Computed values

formula; symmetry; case; method; result
BaMgAgAl2; Imm2; -; r²SCAN; "ε′(633 nm) -1.4; imaginary permittivity ε″ at 633 nm 23"
Cs₃Bi₂Br₉ perovskite; -; Bi-site Sn (SnBi), under the most favorable growth conditions for the defect; r²SCAN+rVV10 with HSE06 band edges; "formation energy E_f of the defect with charge +1 for a Fermi level at the top of the valence band -0.81 eV; formation energy E_f of the defect with charge 0 for a Fermi level at the top of the valence band 0.20 eV; formation energy E_f of the defect with charge -1 for a Fermi level at the top of the valence band 2.05 eV"